Calculated properties

[HSE] monoclinic HfO2 [P21/c], Sc on Hf's site next to Sr on Hf's site (remark: the host may rearrange around Sc_Hf–Sr_Hf(-1)): total magnetic moment in charge state -1 = 0 Bohr magnetons
[HSE] GaN, scandium-boron pair (Sc_Ga–B_Ga): total magnetic moment in charge state +1 = 1 Bohr magnetons, total magnetic moment in charge state 0 = 0 Bohr magnetons